DFT results

* rhombohedral Pd<sub>12</sub>Cu<sub>6</sub>Al (R-3, No. 148): r²SCAN net moment per formula unit 0.00 μB
* orthorhombic ZrAsTe (Immm, No. 71): r2SCAN+rVV10 net moment per formula unit 0.00 μB
* NpCo2Si2 (I4/mmm): r2SCAN+SOC (remark: not the ground state) net moment per formula unit 3.71 μB
* triclinic Fe<sub>2</sub>Al<sub>13</sub> (P-1, No. 2): r²SCAN net moment per formula unit 0.00 μB
* Hg(NH2)F (Pmma): HSE06+D3 net moment per formula unit 0.00 μB
* CaNi4Si (P-6m2): r²SCAN net moment per formula unit 0.00 μB
* hexagonal Pd<sub>6</sub>SnSi<sub>2</sub> (P-6, No. 174): r²SCAN net moment per formula unit 0.00 μB
* orthorhombic Rb<sub>4</sub>Mg<sub>3</sub>NiF<sub>12</sub> (Cmmm, No. 65): r²SCAN (remark: another spin order may be lower) net moment per formula unit 2.0 μB
* orthorhombic MgCuZn<sub>2</sub>O<sub>4</sub> (Pmm2, No. 25): r2SCAN-L (remark: another spin order may be lower) net moment per formula unit 1.00 μB
* monoclinic RuClF<sub>4</sub> (C2/m, No. 12): r2SCAN+rVV10 net moment per formula unit 0.00 μB
* triclinic MgZr<sub>3</sub>O<sub>4</sub>N<sub>2</sub> (P1, No. 1): r²SCAN net moment per formula unit 0.00 μB
* IrNiPd4 (Amm2): BLYP (remark: another spin order may be lower) net moment per formula unit 2.24 μB
* monoclinic Ti<sub>3</sub>VO<sub>8</sub> (Cm, No. 8): r²SCAN (remark: another spin order may be lower) net moment per formula unit 1.00 μB
* orthorhombic MnFe<sub>2</sub>SiGe (Pmma, No. 51): GGA-PBEsol (remark: another spin order may be lower) net moment per formula unit 4.64 μB
* tetragonal CaMnAsH (P4/nmm, No. 129): LDA (remark: other calculations of this phase find no net moment) net moment per formula unit 1.54 μB
* tetragonal TiFePt<sub>2</sub> (I4/mmm, No. 139): r²SCAN net moment per formula unit 2.69 μB